DFT results

CsCuCdS$_2$(010) slab in Cmme / r²SCAN / surface energy σ 0.26 J/m2
TlCaBiCl$_6$ in P-31c / r2SCAN+rVV10 / DOS effective mass m$_d$* of the conduction band 4.6 m0 / effective density of states at the conduction band edge at 300 K 2.5e+20 cm^-3 / ΔE to next CB 0.00 eV / m$_h$* 1.2 m0 / DOS effective mass m*$_{DOS}$ (holes) 1.1 m0 / effective density of states for holes at T = 300 K 2.9e+19 cm^-3
NaAg$_2$SbS$_4$ in I-42m / r2SCAN+rVV10 / shortest Sb–S distance 2.36 angstrom / shortest Ag–S distance 2.53 angstrom / shortest Na–S distance 2.80 angstrom
Li$_2$Mg$_3$Pt$_2$Ga in P-4m2 / r²SCAN / Fermi-level DOS projected onto Pt 5d orbitals (per eV per Pt atom) 0.21 / Fermi-level DOS projected onto Ga 4s orbitals (per eV per Ga atom) 0.066 / Fermi-level DOS projected onto Ga 4p orbitals (per eV per Ga atom) 0.73